First-principles data

CrPd [P4/mmm] was studied in SOGGA, where its net magnetic moment equals 0.00 μB per formula unit.
Within r²SCAN+rVV10, TlBi [No. 221] is found to have a total magnetic moment of 0.00 μB per formula unit.
RbAgTe [No. 2] was studied in r²SCAN+rVV10, where its magnetic moment equals 0.00 μB per formula unit.
Ba5Sb2O2 [No. 123] was studied in r²SCAN+rVV10, where its net magnetic moment equals 0.00 μB per formula unit.
Within r²SCAN, CoF2 [P42/mnm] is found to have a net moment per formula unit of 0.00 μB.
PbCoOSe [No. 63] was studied in GGA-PBEsol (remark: another spin order may be lower), where its total spin moment equals 2.87 μB per formula unit.
RhIrBe2 [No. 225] was studied in r²SCAN, where its net moment per formula unit equals 0.00 μB.
Within HSE, Ni5PtAl2 [No. 139] (remark: another spin order may be lower) is found to have a total magnetic moment per formula unit of 2.37 μB.
Within r²SCAN+rVV10, Ba6PS4 [Cmcm] is found to have a magnetic moment of 0.92 μB/formula unit.
Rh4Co [No. 12] was studied in optB88-vdW (remark: another spin order may be lower), where its total spin moment equals 1.74 μB per formula unit.
Within GGA-PBE, LiLa2VO6 [No. 14] is found to have a net moment per formula unit of 0.00 μB.
FeCo3S8 [No. 148] was studied in WC, where its magnetic moment equals 2.40 μB per formula unit.
Hf2N2Te [Immm] was studied in r²SCAN+rVV10, where its total magnetic moment per formula unit equals 0.00 μB.
Ta2O5 [No. 12] was studied in HSE, where its net magnetic moment equals 0.00 μB/formula unit.
CuMg14HgO16 [No. 47] was studied in r²SCAN+U, where its net moment equals 0.00 μB per formula unit.
YBi3Te6 [No. 166] was studied in r²SCAN+rVV10, where its net magnetic moment per formula unit equals 0.00 μB.